Computed values

compound, space group, case, theory, remark, result
cubic CRh3Y, No. 221, conduction electrons, r2SCAN+SOC, "The undoped crystal's own electrons and holes change the coefficient by 10 μV/K or more up to 10²¹ per cm³ at 300 K, up to 10²¹ at 600 K and up to 10²¹ at 900 K, and the second set's often at heavier doping and lower temperature too. Those values hang on the overlap, and on giving electrons and holes the same relaxation time. r2SCAN can close a real gap. HSE06 gives these bands no gap", maximum power factor per unit relaxation time (PF/τ) at 300 K 1.3 ×10¹⁰ W/(m K² s); maximum power factor per unit relaxation time (PF/τ) at 600 K 4.7 ×10¹⁰ W/(m K² s); maximum power factor per unit relaxation time (PF/τ) at 900 K 7.5 ×10¹⁰ W/(m K² s)
half-Heusler RhSnTa, -, hole transport, HSE06+SOC, -, maximum power factor per unit relaxation time (PF/τ) at 300 K 27 ×10¹⁰ W/(m K² s); maximum power factor per unit relaxation time (PF/τ) at 600 K 86 ×10¹⁰ W/(m K² s); maximum power factor per unit relaxation time (PF/τ) at 900 K 130 ×10¹⁰ W/(m K² s)
monoclinic SbScSe3, No. 11, conduction electrons, r2SCAN+SOC, "The undoped crystal's own electrons and holes change the coefficient by 10 μV/K or more up to 10¹⁹ per cm³ at 900 K, and the second set's often at heavier doping and lower temperature too. Those values hang on the gap, and on giving electrons and holes the same relaxation time. r2SCAN usually makes a gap too narrow. HSE06 gives these bands a gap of 1.08 eV", maximum power factor per unit relaxation time (PF/τ) at 300 K 6.3 ×10¹⁰ W/(m K² s); maximum power factor per unit relaxation time (PF/τ) at 600 K 13 ×10¹⁰ W/(m K² s); maximum power factor per unit relaxation time (PF/τ) at 900 K 20 ×10¹⁰ W/(m K² s)
NaAlSe2, I4/mcm, electrons, r2SCAN+SOC, -, maximum power factor per unit relaxation time (PF/τ) at 300 K 1.9 ×10¹⁰ W/(m K² s); maximum power factor per unit relaxation time (PF/τ) at 600 K 6.7 ×10¹⁰ W/(m K² s); maximum power factor per unit relaxation time (PF/τ) at 900 K 21 ×10¹⁰ W/(m K² s)
C6H12MgO14P2, P-1, holes, r2SCAN+SOC, "The holes are so heavy that they may hop rather than move in bands, which the calculation assumes", maximum power factor per unit relaxation time (PF/τ) at 300 K 4.8 ×10¹⁰ W/(m K² s); maximum power factor per unit relaxation time (PF/τ) at 600 K 5.6 ×10¹⁰ W/(m K² s); maximum power factor per unit relaxation time (PF/τ) at 900 K 4.8 ×10¹⁰ W/(m K² s)
BiAlTeO6, P-31c, holes, HSE06+SOC, -, maximum power factor per unit relaxation time (PF/τ) at 600 K 32 ×10¹⁰ W/(m K² s); maximum power factor per unit relaxation time (PF/τ) at 900 K 52 ×10¹⁰ W/(m K² s)
monoclinic InSSb, No. 8, conduction electrons, r2SCAN+SOC, "The undoped crystal's own electrons and holes change the coefficient by 10 μV/K or more up to 10¹⁸ per cm³ at 900 K, and the second set's often at heavier doping and lower temperature too. Those values hang on the gap, and on giving electrons and holes the same relaxation time. r2SCAN usually makes a gap too narrow. HSE06 gives these bands a gap of 1.22 eV", maximum power factor per unit relaxation time (PF/τ) at 300 K 8.4 ×10¹⁰ W/(m K² s); maximum power factor per unit relaxation time (PF/τ) at 600 K 30 ×10¹⁰ W/(m K² s); maximum power factor per unit relaxation time (PF/τ) at 900 K 54 ×10¹⁰ W/(m K² s)
Na2Mg2RuH8, Pbam, electrons, HSE06+SOC, -, maximum power factor per unit relaxation time (PF/τ) at 300 K 13 ×10¹⁰ W/(m K² s); maximum power factor per unit relaxation time (PF/τ) at 600 K 30 ×10¹⁰ W/(m K² s); maximum power factor per unit relaxation time (PF/τ) at 900 K 49 ×10¹⁰ W/(m K² s)
Hf2Pt2InSb, I-42d, holes, HSE06+SOC, -, maximum power factor per unit relaxation time (PF/τ) at 300 K 7.9 ×10¹⁰ W/(m K² s); maximum power factor per unit relaxation time (PF/τ) at 600 K 21 ×10¹⁰ W/(m K² s); maximum power factor per unit relaxation time (PF/τ) at 900 K 33 ×10¹⁰ W/(m K² s)
orthorhombic AuO2Rb, No. 63, conduction electrons, HSE06+SOC, -, maximum power factor per unit relaxation time (PF/τ) at 300 K 14 ×10¹⁰ W/(m K² s); maximum power factor per unit relaxation time (PF/τ) at 600 K 39 ×10¹⁰ W/(m K² s); maximum power factor per unit relaxation time (PF/τ) at 900 K 53 ×10¹⁰ W/(m K² s)
monoclinic In2O5Sr2, No. 12, conduction electrons, r2SCAN+SOC, -, maximum power factor per unit relaxation time (PF/τ) at 300 K 2.2 ×10¹⁰ W/(m K² s); maximum power factor per unit relaxation time (PF/τ) at 600 K 6.1 ×10¹⁰ W/(m K² s); maximum power factor per unit relaxation time (PF/τ) at 900 K 11 ×10¹⁰ W/(m K² s)
rhombohedral Ba2ClCuO2, No. 166, conduction electrons, HSE06+SOC, -, maximum power factor per unit relaxation time (PF/τ) at 300 K 16 ×10¹⁰ W/(m K² s); maximum power factor per unit relaxation time (PF/τ) at 600 K 33 ×10¹⁰ W/(m K² s); maximum power factor per unit relaxation time (PF/τ) at 900 K 44 ×10¹⁰ W/(m K² s)
cubic Ge3O12Sb4, No. 220, hole transport, HSE06+SOC, -, maximum power factor per unit relaxation time (PF/τ) at 300 K 8.7 ×10¹⁰ W/(m K² s); maximum power factor per unit relaxation time (PF/τ) at 600 K 9.1 ×10¹⁰ W/(m K² s); maximum power factor per unit relaxation time (PF/τ) at 900 K 8.8 ×10¹⁰ W/(m K² s)
orthorhombic MgSnSr, No. 62, hole transport, HSE06+SOC, -, maximum power factor per unit relaxation time (PF/τ) at 300 K 2.9 ×10¹⁰ W/(m K² s); maximum power factor per unit relaxation time (PF/τ) at 600 K 8.9 ×10¹⁰ W/(m K² s); maximum power factor per unit relaxation time (PF/τ) at 900 K 17 ×10¹⁰ W/(m K² s)
SiSe2, I4/mcm, electrons, HSE06+SOC, -, "max. power factor/τ (Seebeck magnitude ≥ 100 μV/K, T = 300 K) 3.1 ×10¹⁰ W/(m K² s); max. power factor/τ (Seebeck magnitude ≥ 100 μV/K, T = 600 K) 38 ×10¹⁰ W/(m K² s)"
tetragonal Ag2CuPTe4, No. 82, conduction electrons, r2SCAN+SOC, "The undoped crystal's own electrons and holes change the coefficient by 10 μV/K or more up to 10¹⁹ per cm³ at 300 K, up to 10²⁰ at 600 K and up to 10²⁰ at 900 K, and the second set's often at heavier doping and lower temperature too. Those values, of which some even have their sign reversed, hang on the overlap, and on giving electrons and holes the same relaxation time. r2SCAN can close a real gap. HSE06 gives these bands a gap of 0.37 eV", maximum power factor per unit relaxation time (PF/τ) at 300 K 4.6 ×10¹⁰ W/(m K² s); maximum power factor per unit relaxation time (PF/τ) at 600 K 15 ×10¹⁰ W/(m K² s); maximum power factor per unit relaxation time (PF/τ) at 900 K 22 ×10¹⁰ W/(m K² s)
MoSeS, P-6m2, holes, r2SCAN+SOC, "The undoped crystal's own electrons and holes change the coefficient by 10 μV/K or more up to 10¹⁸ per cm³ at 600 K and up to 10¹⁹ at 900 K, and the second set's often at heavier doping and lower temperature too. Those values hang on the gap, and on giving electrons and holes the same relaxation time. r2SCAN usually makes a gap too narrow. HSE06 gives these bands a gap of 0.97 eV", maximum power factor per unit relaxation time (PF/τ) at 300 K 7.1 ×10¹⁰ W/(m K² s); maximum power factor per unit relaxation time (PF/τ) at 600 K 18 ×10¹⁰ W/(m K² s); maximum power factor per unit relaxation time (PF/τ) at 900 K 33 ×10¹⁰ W/(m K² s)
monoclinic AlInSe2, No. 15, conduction electrons, HSE06+SOC, -, "max. power factor/τ (Seebeck magnitude ≥ 100 μV/K, T = 600 K) 8.3 ×10¹⁰ W/(m K² s); max. power factor/τ (Seebeck magnitude ≥ 100 μV/K, T = 900 K) 18 ×10¹⁰ W/(m K² s)"
rhombohedral Cd4NaP3, No. 166, hole transport, HSE06+SOC, -, maximum power factor per unit relaxation time (PF/τ) at 300 K 7.1 ×10¹⁰ W/(m K² s); maximum power factor per unit relaxation time (PF/τ) at 600 K 18 ×10¹⁰ W/(m K² s); maximum power factor per unit relaxation time (PF/τ) at 900 K 35 ×10¹⁰ W/(m K² s)
orthorhombic K2O2, No. 64, conduction electrons, HSE06+SOC, -, maximum power factor per unit relaxation time (PF/τ) at 300 K 9.1 ×10¹⁰ W/(m K² s); maximum power factor per unit relaxation time (PF/τ) at 600 K 22 ×10¹⁰ W/(m K² s); maximum power factor per unit relaxation time (PF/τ) at 900 K 36 ×10¹⁰ W/(m K² s)
BaGe, Cmcm, electrons, HSE06+SOC, -, maximum power factor per unit relaxation time (PF/τ) at 300 K 2.3 ×10¹⁰ W/(m K² s); maximum power factor per unit relaxation time (PF/τ) at 600 K 10 ×10¹⁰ W/(m K² s); maximum power factor per unit relaxation time (PF/τ) at 900 K 20 ×10¹⁰ W/(m K² s)
orthorhombic K2O6Si2Zn, No. 20, hole transport, r2SCAN+SOC, "The holes are so heavy that they may hop rather than move in bands, which the calculation assumes", maximum power factor per unit relaxation time (PF/τ) at 300 K 9.2 ×10¹⁰ W/(m K² s); maximum power factor per unit relaxation time (PF/τ) at 600 K 11 ×10¹⁰ W/(m K² s); maximum power factor per unit relaxation time (PF/τ) at 900 K 11 ×10¹⁰ W/(m K² s)
Ba6SnNb4O18, R-3m, holes, HSE06+SOC, -, maximum power factor per unit relaxation time (PF/τ) at 300 K 14 ×10¹⁰ W/(m K² s); maximum power factor per unit relaxation time (PF/τ) at 600 K 20 ×10¹⁰ W/(m K² s); maximum power factor per unit relaxation time (PF/τ) at 900 K 23 ×10¹⁰ W/(m K² s)
monoclinic GeO4Ti, No. 14, conduction electrons, HSE06+SOC, -, maximum power factor per unit relaxation time (PF/τ) at 300 K 5.8 ×10¹⁰ W/(m K² s); maximum power factor per unit relaxation time (PF/τ) at 600 K 24 ×10¹⁰ W/(m K² s); maximum power factor per unit relaxation time (PF/τ) at 900 K 47 ×10¹⁰ W/(m K² s)
monoclinic Ca2InNbO6, No. 14, hole transport, r2SCAN+SOC, -, maximum power factor per unit relaxation time (PF/τ) at 300 K 18 ×10¹⁰ W/(m K² s); maximum power factor per unit relaxation time (PF/τ) at 600 K 20 ×10¹⁰ W/(m K² s); maximum power factor per unit relaxation time (PF/τ) at 900 K 20 ×10¹⁰ W/(m K² s)
orthorhombic CuO4V, No. 74, conduction electrons, r2SCAN+SOC, "The undoped crystal's own electrons and holes change the coefficient by 10 μV/K or more up to 10²⁰ per cm³ at 600 K and up to 10²⁰ at 900 K, and the second set's often at heavier doping and lower temperature too. Those values, of which some even have their sign reversed, hang on the gap, and on giving electrons and holes the same relaxation time. r2SCAN usually makes a gap too narrow. HSE06 gives these bands a gap of 1.88 eV", maximum power factor per unit relaxation time (PF/τ) at 300 K 24 ×10¹⁰ W/(m K² s); maximum power factor per unit relaxation time (PF/τ) at 600 K 36 ×10¹⁰ W/(m K² s); maximum power factor per unit relaxation time (PF/τ) at 900 K 37 ×10¹⁰ W/(m K² s)
tetragonal FePtSn2Ta2, No. 122, hole transport, r2SCAN+SOC, "The undoped crystal's own electrons and holes change the coefficient by 10 μV/K or more up to 10¹⁹ per cm³ at 900 K, and the second set's often at heavier doping and lower temperature too. Those values hang on the gap, and on giving electrons and holes the same relaxation time. HSE06 gives these bands a gap of 1.33 eV", maximum power factor per unit relaxation time (PF/τ) at 300 K 18 ×10¹⁰ W/(m K² s); maximum power factor per unit relaxation time (PF/τ) at 600 K 47 ×10¹⁰ W/(m K² s); maximum power factor per unit relaxation time (PF/τ) at 900 K 67 ×10¹⁰ W/(m K² s)
orthorhombic LaO3Y, No. 74, hole transport, HSE06+SOC, -, maximum power factor per unit relaxation time (PF/τ) at 300 K 8.2 ×10¹⁰ W/(m K² s); maximum power factor per unit relaxation time (PF/τ) at 600 K 23 ×10¹⁰ W/(m K² s); maximum power factor per unit relaxation time (PF/τ) at 900 K 32 ×10¹⁰ W/(m K² s)
monoclinic BiO4Y, No. 13, conduction electrons, HSE06+SOC, -, maximum power factor per unit relaxation time (PF/τ) at 300 K 2.7 ×10¹⁰ W/(m K² s); maximum power factor per unit relaxation time (PF/τ) at 600 K 7.3 ×10¹⁰ W/(m K² s); maximum power factor per unit relaxation time (PF/τ) at 900 K 13 ×10¹⁰ W/(m K² s)
MgGaAlTe3Se, P1, holes, HSE06+SOC, -, "max. power factor/τ (Seebeck magnitude ≥ 100 μV/K, T = 300 K) 9.2 ×10¹⁰ W/(m K² s)"
SrZn(SeO4)2, R-3, electrons, HSE06+SOC, -, maximum power factor per unit relaxation time (PF/τ) at 300 K 2.8 ×10¹⁰ W/(m K² s); maximum power factor per unit relaxation time (PF/τ) at 600 K 7.6 ×10¹⁰ W/(m K² s); maximum power factor per unit relaxation time (PF/τ) at 900 K 14 ×10¹⁰ W/(m K² s)
cubic Mg4N12P6Se, No. 217, conduction electrons, HSE06+SOC, -, "max. power factor/τ (Seebeck magnitude ≥ 100 μV/K, T = 900 K) 13 ×10¹⁰ W/(m K² s)"